Calculations on CrB-type manganese monoboride with r²SCAN+DMFT at 600 K with a fixed double counting, paramagnetic yield a DMFT bandgap Eg in the PM phase of 0.0 eV and a largest DMFT instantaneous local moment m_inst along the spin quantisation axis of 2.17 Bohr magnetons. Experiment gives MnB (Pnma) a band gap of 0 eV (a metal, no gap).

With r²SCAN + spin-orbit coupling, we obtain for electrons in monoclinic Pd2Ni2Ti2ZrAs4 (Pm, monoclinic) (remark: The undoped crystal's own electrons and holes change the coefficient by 10 μV/K or more up to 10²¹ per cm³ at 300 K, up to 10²¹ at 600 K and up to 10²¹ at 900 K, and the second set's often at heavier doping and lower temperature too. Those values hang on the overlap, and on giving electrons and holes the same relaxation time. r2SCAN can close a real gap) a S (600 K, doping 1e+18 cm⁻³) of -8 μV K⁻¹, a S (600 K, doping 1e+19 cm⁻³) of -9 μV K⁻¹, a S (600 K, doping 1e+20 cm⁻³) of -15 μV K⁻¹ and a S (600 K, doping 1e+21 cm⁻³) of -53 μV K⁻¹.

Calculations on Li3V2(PO4)3 (P21/c) with r²SCAN+U yield an opposite-spin valence band edge below the VBM of 1.83 eV and a CBM offset between the two spin channels of 1.28 eV.

Calculations on the (103) surface of CuSnIrS4 (Imma) (ending in Cu over 2 S, from the bulk band edges) with r2SCAN meta-GGA yield a surface ionisation energy of 5.5 eV.

Calculations on cubic Pt3PdTi4Ge4 (P-43m, cubic) with DFT (PBEsol) (remark: without LO-TO splitting) yield a highest optical phonon frequency at Γ of 289 cm-1.

Calculations on trigonal In3N (P3m1, trigonal) with r2SCAN meta-GGA yield a D_calc of 7.02 g/cm³, a crystal binding energy relative to isolated atoms of 3.02 eV per atom and a D(EF) of 0.24 per eV per atom.

With r²SCAN with HSE06 band edges, we obtain for manganese at the tin position in triclinic SnZnCu2Se3S (P1, triclinic) (under the most favorable growth conditions for the defect) (remark: further charges may be stable) a defect formation energy ΔHD,q (q = -1, EF = EV) of 1.71 eV and a defect formation energy ΔHD,q (q = -2, EF = EV) of 2.12 eV.

With phonons at Γ and the response to a field (r²SCAN+rVV10), we obtain for hexagonal BiBa3BO3 (P6_3/mmc, hexagonal) a total (electronic + ionic) dielectric constant passed to AMSET of 12.9 and an effective energy of the polar optical phonons of 27 meV.

With r2SCAN meta-GGA, we obtain for orthorhombic IrDyGe (Pnma, orthorhombic) an average Bader charge of Dy of 1.61 e, an average Bader charge of Ir of -1.40 e and an average Bader charge of Ge of -0.21 e.

Calculations on SrInAlF6 (P312) with HSE06 hybrid DFT yield a computed electronic band gap of 5.1 eV.

Calculations on Cu3TiO4 (P21/c) with r²SCAN+U (remark: without LO-TO splitting) yield a highest optical phonon frequency at Γ of 745 cm-1.

With r²SCAN+SOC, we obtain for orthorhombic Zn2Sc2Ba (Cmmm, orthorhombic) a mean atomic volume of 27 Å3/atom.

With r²SCAN+U, we obtain for ZnIn2CrO6 (P1) (at 300 K) a phonon frequency at 50% of cumulative κ_lat (grain size 100 nm) of 74 cm-1 and a phonon frequency at 90% of cumulative κ_lat (grain size 100 nm) of 182 cm-1.

Calculations on monoclinic Ba5Te3SSe (Cm, monoclinic) with r2SCAN meta-GGA yield a directional harmonic mean hole mass ⟨1/mh*⟩⁻¹ of 0.503 mₑ.

With r2SCAN meta-GGA, we obtain for triclinic Y2GeO7C (P-1, triclinic) (600 K) a lattice contribution to the thermal conductivity along a within one grain of size 100 nm of 2.0 W/mK, a κL along b in a single 100 nm grain of 1.7 W/mK and a lattice thermal conductivity κL of an individual 100 nm crystallite along the c axis of 1.7 W/mK.

With r²SCAN with HSE06 band edges, we obtain for interstitial H in Hg2Ge2AsP3 (C2) (in the growth that favours it most) a midgap formation energy of 1.00 eV.

With DFT (PBEsol), we obtain for In2Ga2BAs5 (I-4m2) a ΔHf of 0.0 eV per atom.

With r2SCAN meta-GGA, we obtain for Na2Sr2N (P-3m1) a bulk modulus of 16 GPa.

With HSE06 hybrid DFT, we obtain for Mg on Cu's site next to a vacancy of O in Cu2O (Pn-3m) (remark: shallow levels aren't counted) a most negative thermodynamically stable charge state of -1 e.

Calculations on rhombohedral sodium bifluoride (R-3m, rhombohedral) with r2SCAN meta-GGA yield a largest normal-mode wavenumber at the simulation cell's Brillouin-zone center of 1437 cm-1.

Calculations on tetragonal Th2COTe (I-4m2, tetragonal) with HSE06 hybrid DFT yield a computed electronic band gap of 1.5 eV.

Calculations on Cs3Mn2InBr9 (P-3m1) with r²SCAN+U+rVV10 yield a largest on-site spin moment (sphere-integrated) of 4.49 Bohr magnetons.

Calculations on CdZn5S4Se2 (P3m1) with DFT-LDA yield a directional harmonic mean hole mass ⟨1/mh*⟩⁻¹ of 0.318 mₑ.

Calculations on a neutral vacancy on the nitrogen sublattice in tetragonal Zr2KN3 (I4/mmm, tetragonal) (nitrogen-rich environment) with r2SCAN meta-GGA yield a formation energy E_f of 3.8 eV.